Computed values

USbAs (P4/nmm, #129) | r2SCAN | ρ 9.66 g/cm³ | formation energy with respect to competing phases 23 meV/atom | atomisation energy per atom 4.40 eV atom⁻¹ | total DOS at the Fermi energy 0.27 per eV per atom; vs measured: density 9.9 g/cm³ (Cu2Sb type, X-ray density, X-ray diffraction)
vanadium technetium oxide (VTcO6) (P1, #1) | r2SCAN | ρ 3.84 g/cm³ | formation energy with respect to competing phases 70 meV/atom | atomisation energy per atom 5.29 eV atom⁻¹
rubidium yttrium hydride (RbY2H6) (I4/mmm, #139) | r2SCAN | ρ 3.45 g/cm³ | formation energy with respect to competing phases 102 meV/atom | atomisation energy per atom 3.09 eV atom⁻¹ | total DOS at the Fermi energy 0.24 per eV per atom
IrSbSe (Pmn21, #31) | r2SCAN+rVV10 | ρ 10.51 g/cm³ | formation energy with respect to competing phases 29 meV/atom | atomisation energy per atom 4.89 eV atom⁻¹; vs measured: IrSbSe (pyrite type, P213): density 11.04 g/cm³ (298 K, ordered, X-ray density)
cesium cobalt vanadium fluoride (Cs2CoVF6) (Pmma, #51) | r2SCAN | ρ 4.50 g/cm³ | formation energy with respect to competing phases 126 meV/atom | atomisation energy per atom 4.41 eV atom⁻¹
intermetallic Ba2Bi (I4/mmm, #139) | r2SCAN | ρ 5.89 g/cm³ | formation energy with respect to competing phases 23 meV/atom | atomisation energy per atom 3.11 eV atom⁻¹ | total DOS at the Fermi energy 0.40 per eV per atom
Zr4CN3 (Pm-3m, #221) | r2SCAN | ρ 7.07 g/cm³ | formation energy with respect to competing phases 5 meV/atom | atomisation energy per atom 7.33 eV atom⁻¹ | total DOS at the Fermi energy 0.29 per eV per atom
Na2TaH5 (R-3m) | r2SCAN | ρ 4.85 g/cm³ | formation energy with respect to competing phases 46 meV/atom | atomisation energy per atom 2.92 eV atom⁻¹ | total DOS at the Fermi energy 0.13 per eV per atom
Nd3O4Cl (Pmma, #51) | r2SCAN | ρ 6.76 g/cm³ | formation energy with respect to competing phases 169 meV/atom
lithium manganese sulfide (Li2MnS2) (Ibam, #72) | PBE | ρ 2.64 g/cm³ | atomisation energy per atom 3.69 eV atom⁻¹
CaCuO2 (P4/mmm) | r2SCAN | ρ 4.83 g/cm³ | formation energy with respect to competing phases -11 meV/atom | total DOS at the Fermi energy 0.03 per eV per atom
lithium metagermanate (Cc, #9) | r2SCAN | ρ 3.56 g/cm³ | formation energy with respect to competing phases 15 meV/atom | atomisation energy per atom 4.71 eV atom⁻¹; vs measured: Li2GeO3 (orthorhombic, Cmc21): density 3.53 g/cm³
lithium copper phosphide (Li6Cu4P5) (I-4, #82) | PBEsol | ρ 3.56 g/cm³ | total DOS at the Fermi energy 0.48 per eV per atom
lanthanum copper phosphide (LaCu5P3) (Cmcm, #63) | r2SCAN | ρ 6.79 g/cm³ | formation energy with respect to competing phases -5 meV/atom | atomisation energy per atom 4.24 eV atom⁻¹ | total DOS at the Fermi energy 0.25 per eV per atom
lithium lead bismuth fluoride (LiPbBiF8) (I-4, #82) | r2SCAN | ρ 6.48 g/cm³ | formation energy with respect to competing phases 32 meV/atom | atomisation energy per atom 3.72 eV atom⁻¹
Na4ScO2F3 (R-3m) | r2SCAN | ρ 3.17 g/cm³ | formation energy with respect to competing phases 3 meV/atom | atomisation energy per atom 4.68 eV atom⁻¹